DFT results

Compound; Space group; Case; Theory; Remark; Result
AcTcPO; #129; -; DFT (r2SCAN); -; mean interband ε2 from 800 to 2500 nm 5.4
SrAu2GeTe4; #23; -; DFT-PBEsol; -; volume 29.9 Å³/atom
Sr2Ag3In4Ge; #115; -; DFT (r2SCAN); -; states at the Fermi level 0.40 per eV per atom
Sc2SbAsO6; #160; biaxially strained by +0.8% in the (10-10) plane; DFT-PBEsol; -; "energy relative to the unstrained cell 0.713 meV/atom; mean in-plane stress, positive in tension 0.984 GPa"
MgGeAs2O8; #12; keeping the MgGeP2O8 lattice; HSE06+BSE; -; "binding energy of the lowest direct exciton 0.581 eV; energy of the lowest bright exciton 3.834 eV; refractive index at 589 nm with excitons 1.853"
glassy Ge18P7Te75; -; -; r2SCAN+rVV10; a learned potential made the glass; "harmonic heat capacity (500 K) 0.222 J/(g K); harmonic heat capacity (600 K) 0.223 J/(g K)"
YAlSi; #63; -; DFT (r2SCAN); -; "density 4.07 g/cm³; energy above competing phases -10 meV/atom; cohesive energy 4.79 eV/atom; states at Fermi level 0.28 per eV per atom"
Ca2Pt3AuGa4; #115; -; DFT (r2SCAN); -; states at Fermi level with spin-orbit coupling 0.49 per eV per atom